First-principles data

Calculations on cubic BaSrAuP [F-43m, cubic] with PET-MAD-S 1.6 (machine-learned potential) yield a volume of the conventional unit cell (16 atoms) of 455.6 Å³.
Calculations on Lu3(BO3)(CO3)3 [R3c] with r2SCAN yield a volume of the conventional unit cell (hexagonal axes) of 1410 Å³ and a number of formula units Z of 6.